First-principles data

Y2GaS (Cmcm), temperature: 300, mass of: Ga, mass: 27.0
functional: Boltzmann equation in r2SCAN, with Ga's mass set to 27
mean phonon Γ/ω at 300 K (r2SCAN BTE, atomic mass of one species altered): 1.38 %
relative coherence contribution to the lattice thermal conductivity at 300 K (BTE, r2SCAN, one element's mass changed): 1.06 %
r2SCAN BTE 4ph share of heat-carrying phonon scattering at T = 300 K with mass substitution on one element: 7.4 %
phonon mean free path at 50% cumulative lattice thermal conductivity at 300 K (BTE, r2SCAN, one element's mass changed): 107.3 nm

anti-K2NiF4-type Ca4Bi2O, temperature: 300, mass of: Ca, mass: 137.3
functional: Boltzmann equation in r2SCAN+rVV10, with Ca's mass set to 137.3
mean phonon Γ/ω at 300 K (r2SCAN BTE, atomic mass of one species altered): 28.84 %